DFT results

[HSE06 hybrid DFT] tetragonal K2AlGaSe4 in I-4, #82 (remark: doubtful: it includes the strain energy of another functional's geometry): ΔH_mix relative to KGaSe2 (I-42d) and KAlSe2 (I-42d) = 0.377 meV/atom